According to DFT-r2SCAN, intermetallic ScNi3 (R-3m, rhombohedral) has a largest atom-resolved magnetic moment of 0.34 μB, a μ_0M_s of 0.15 T, a spin polarization ratio at the Fermi energy (absolute value) of 45 % and an E(lowest non-FM order) − E(FM) of 8 meV per magnetic atom.

According to r2SCAN+U, Rb3Mn2Pd2F12 (Pmm2) has a largest atom-resolved magnetic moment of 4.18 μB.

According to r2SCAN+U+rVV10, iron gold chloride (FeAu3Cl6) (P-31m, trigonal) has a largest atom-resolved magnetic moment of 3.94 μB, a μ_0M_s of 0.00 T and an E(lowest non-FM order) − E(FM) of -26 meV per magnetic atom.

At the r2SCAN+U level, GeO4V (Pmmm, orthorhombic) (remark: the magnetic order is undecided) shows a largest atom-resolved magnetic moment of 0.84 μB and a μ_0M_s of 0.20 T.

According to r2SCAN+U+rVV10, thallium nickel manganese bromide (Tl2NiMnBr6) (P4/mbm, tetragonal) has a largest atom-resolved magnetic moment of 4.49 μB, a μ_0M_s of 0.00 T and an E(lowest non-FM order) − E(FM) of -92.7 meV per magnetic atom.

At the r2SCAN+U level, Na2MnOF4 (P4/m) shows a largest atom-resolved magnetic moment of 2.35 μB, a μ_0M_s of 0.00 T and an E(lowest non-FM order) − E(FM) of -121 meV per magnetic atom.

According to r2SCAN+U, barium iron titanium oxide (BaFe3TiO7) (P312, trigonal) has a largest atom-resolved magnetic moment of 3.67 μB, a μ_0M_s of 0.00 T and an E(lowest non-FM order) − E(FM) of -162.9 meV per magnetic atom.

At the DFT-r2SCAN level, intermetallic MnCoZn2 (I4/mmm, tetragonal) shows a largest atom-resolved magnetic moment of 3.60 μB and a spin polarization ratio at the Fermi energy (absolute value) of 10 %.